Simulation summary

r²SCAN predicts that tetragonal Mn2Fe3Pt5 (No. 123) (at the lattice parameters of Mn2Fe3Ni5) (remark: doubtful: it relaxed to a cell whose proportions differ from the given one's by over 8%) has a near-Fermi-level density of states (DOS, window half-width ≈ 0.2 eV) of 0.507 states/eV per atom, a spin polarization near the Fermi level of -23.47 %, a Voigt–Reuss–Hill shear modulus of 165.7 GPa, a polycrystalline Young's modulus (Hill) of 446.6 GPa, an elastic stiffness constant C11 of 745.9 GPa and an elastic stiffness constant C12 of 248.9 GPa. r2SCAN-L predicts that cubic TiTcCoSn (No. 216) has a near-Fermi-level density of states (DOS, window half-width ≈ 0.2 eV) of 0.221 states/eV per atom and an average electron speed at the Fermi level of 1.685 10⁵ m/s. HSE gives the (111) surface of L12 Pt3Sn (Pm-3m) (9.3 Å film) a near-Fermi-level density of states (DOS, window half-width ≈ 0.2 eV) of 0.572 states/eV per atom. GGA-PBEsol predicts that Ta2Ti2VN5 (P-6m2) has a near-Fermi-level density of states (DOS, window half-width ≈ 0.2 eV) of 0.518 states/eV per atom, a Voigt–Reuss–Hill shear modulus of 209.9 GPa, a polycrystalline Young's modulus (Hill) of 516.6 GPa, an elastic stiffness constant C11 of 591.5 GPa, an elastic stiffness constant C12 of 190.0 GPa and an elastic stiffness constant C13 of 124.2 GPa. r²SCAN predicts that orthorhombic ZrRuGa (No. 74) has a near-Fermi-level density of states (DOS, window half-width ≈ 0.2 eV) of 0.963 states/eV per atom, an unscreened plasma energy averaged over polarisation directions of 3.831 eV and a ⟨ρλ⟩ (orientational average) of 11.26 10⁻¹⁶ Ω m². optB86b-vdW predicts that orthorhombic Si2CGe (No. 25) (uniaxial strain ∥ [010]: -1.5%) has a near-Fermi-level density of states (DOS, window half-width ≈ 0.2 eV) of 0.088 states/eV per atom and a σ_uniaxial (tensile > 0) of -2.598 GPa. HSE gives hexagonal HfAgGa (No. 187) a near-Fermi-level density of states (DOS, window half-width ≈ 0.2 eV) of 0.402 states/eV per atom and an average electron speed at the Fermi level of 6.040 10⁵ m/s. HSE gives Na2MnSnSTe3 (Cm) a near-Fermi-level density of states (DOS, window half-width ≈ 0.2 eV) of 0.134 states/eV per atom, a spin polarization near the Fermi level of 4.16 % and a highest spin magnetic moment among all atomic sites of 4.321 μB. LAK gives trigonal Ta2W3V4 (No. 164) a near-Fermi-level density of states (DOS, window half-width ≈ 0.2 eV) of 1.055 states/eV per atom. r²SCAN gives Ga5N2PAs2 (R3m) (-2.4% biaxial strain in the (0001) plane, other dimensions held) a near-Fermi-level density of states (DOS, window half-width ≈ 0.2 eV) of 0.054 states/eV per atom, a strain energy E_s of 15.13 meV/atom and a mean in-plane normal stress in the tension-positive convention of -6.026 GPa. DFT-LDA gives monoclinic Mg2Au3Ag4 (No. 12) (P = 20 GPa) a near-Fermi-level density of states (DOS, window half-width ≈ 0.2 eV) of 0.222 states/eV per atom. GGA-PBEsol predicts that Ir7RhNi2 (P3m1) (+1.5% uniaxial strain along [0001]) (remark: doubtful: the average over energy may be far from the value at the Fermi level itself, and can even change the other way) has a near-Fermi-level density of states (DOS, window half-width ≈ 0.2 eV) of 1.422 states/eV per atom. r2SCAN+rVV10 predicts that orthorhombic Ba2InP2 (No. 36) (remark: doubtful) has a near-Fermi-level density of states (DOS, window half-width ≈ 0.2 eV) of 0.280 states/eV per atom. r2SCAN+rVV10 predicts that trigonal Hf2WS5Te (No. 156) (remark: doubtful) has a near-Fermi-level density of states (DOS, window half-width ≈ 0.2 eV) of 0.245 states/eV per atom. BLYP gives the (100) facet of orthorhombic TaIr (No. 51) (13.7 Å slab) a near-Fermi-level density of states (DOS, window half-width ≈ 0.2 eV) of 0.602 states/eV per atom. MS-B86bl predicts that tetragonal HfTi2Au (No. 123) (at the lattice parameters of HfZr2Au) has a near-Fermi-level density of states (DOS, window half-width ≈ 0.2 eV) of 1.152 states/eV per atom and an average electron speed at the Fermi level of 1.937 10⁵ m/s.